Calculated properties

Formula	Symmetry	Theory	Average volume per atom [A^3/atom]
orthorhombic Rb2CmNb2O7	Cmcm	DFT-r2SCAN	15.0